Computed values

| Formula | Symmetry | Case | experiment | Method | Electronic heat capacity coefficient γ [mJ/(mol K²)] |
|---|---|---|---|---|---|
| Y₄PdPtAl₂ | Pmm2 | - | - | PBEsol+DMFT | 19.832 |
| L10 CoPt | P4/mmm | - | - | PBEsol+DMFT | 43.40 |
| CoPtAl₂ | P2₁ | - | - | PBEsol+DMFT | 12.176 |
| HfPdNiAl | P-6m2 | - | - | PBEsol+DMFT | 6.872 |
| molybdenum disilicide (MoSi2) | P4/mmm | using the MoAl₂ cell parameters | unstrained MoSi2 (I4/mmm): Sommerfeld coefficient 0.57 mJ/(mol K²) (low-temperature specific heat) | PBEsol+DMFT | 4.623 |
| Ti₂Fe₂RhNiAl₂ | P-4m2 | - | - | PBEsol+DMFT | 13.056 |
| ZrTiGe₂Sb₂ | P4mm | - | - | PBEsol+DMFT | 5.760 |
| V₈N | P4₂/mnm | - | - | PBEsol+DMFT | 27.243 |
| Pd₃TeSe₅ | R3 | - | - | PBEsol+DMFT | 9.765 |
| Ti₄IrAg | P4/mmm | under an applied pressure of 8 GPa | - | PBEsol+DMFT | 8.250 |
| antiperovskite Ti₃AlC | - | - | - | PBEsol+DMFT | 7.580 |
| VMoFe₂As₄ | Pm | - | - | PBEsol+DMFT | 80.24 |
| AuPd | I4₁/amd | - | - | PBEsol+DMFT | 1.496 |
| TiGaAl | P4/nmm | on the lattice of HfGaAl | - | PBEsol+DMFT | 5.391 |
| Ba₄Co | Pm-3m | - | - | PBEsol+DMFT | 28.195 |
| Y6MnSn2 | P-62m | (10-10) surface, 14.0 Å film | - | PBEsol+DMFT | 44.271 |